DFT results

DFT-r2SCAN gives a neutral missing Ge atom in Y3PtAl3Ge2 (No. 189) (calculated in a cell of 27 atoms) a density of states within about 0.4 eV of the Fermi level of 0.370 states/eV per atom.
DFT-HSE06 predicts that Co5CuTi6 (No. 65) (at the lattice parameters of Co5CuAl6) has a density of states within about 0.4 eV of the Fermi level of 0.545 states/eV per atom.
DFT-PBEsol predicts that Au7In2Ga2 (No. 12) (biaxial ε_∥ = -1%, (001) plane) has a density of states within about 0.4 eV of the Fermi level of 0.295 states/eV per atom, an energy relative to the unstrained cell of 1.228 meV/atom and a mean in-plane stress, positive in tension of -0.932 GPa.
DFT-PBEsol gives CuGe2Sb2As (No. 8) a density of states within about 0.4 eV of the Fermi level of 0.151 states/eV per atom, a highest zone-centre vibration of the computed cell of 263.4 cm⁻¹ and an energy of mixing from CuGe2As3 and CuGe2Sb3 in the Imm2 structure of -5.790 meV/atom.